Computed values

Compound & Space group & Method & Heat of formation [eV atom⁻¹] \\
\hline
La3FeAu & C2/m & MACE-MPA-0 (machine-learned potential) & -0.29 \\